DFT results

At the r²SCAN level, CdGa7Al7PbAs16 (space group C2, monoclinic) shows a total magnetic moment of 0.00 μB per formula unit.